First-principles data

Within LDA, PdPtS2 (palladium platinum sulfide) (I4_122) is found to have a unit cell volume (16 atoms) of 286.2 Å³.